DFT results

Q: What does r2SCAN+rVV10 give for Rb<sub>3</sub>LaU<sub>2</sub>S<sub>6</sub> (space group No. 12)?
A: The magnetisation μ<sub>0M</sub> is 0.20 T.

Task: estimate the r²SCAN result for ScNb3O6 (space group P63/mcm).
Answer: atomic volume 11.9 Å³ per atom

Task: estimate the r2SCAN+U result for AlVO<sub>4</sub> (space group No. 2).
Answer: ΔH<sub>f</sub> -2.79 eV atom⁻¹

Q: What does r²SCAN give for Ca<sub>2</sub>Au<sub>5</sub>Zn<sub>12</sub> (space group No. 166)?
A: The DOS(E<sub>F</sub>) is 0.29 per eV per atom.

Q: What does r2SCAN+rVV10 give for a tetragonal Sr<sub>2</sub>TiO<sub>4</sub>(001)/cubic Cu<sub>3</sub>NbSe<sub>4</sub>(100) junction?
A: The d<sub>min</sub> (film–substrate) is 1.82 Å.

Task: estimate the r²SCAN result for Ca2GeP2 (space group P21/c).
Answer: dE_g/dP -7.2 meV/GPa, theoretical volume deformation potential of the band gap a<sub>V</sub> 0.37 eV, theoretical a<sub>V</sub> (lowest direct gap) 0.90 eV and modulus of hydrostatic compression 51.3 GPa

Task: estimate the r2SCAN+U+rVV10 result for Cr(SO<sub>4</sub>)<sub>2</sub>Br (space group No. 12).
Answer: net magnetic moment μ 0.00 μ_B/atom

Q: What does r2SCAN+rVV10 give for Ag<sub>3</sub>TaTe<sub>2</sub>Se<sub>2</sub> (space group No. 216)?
A: The ΔH<sub>f</sub> is -0.32 eV atom⁻¹.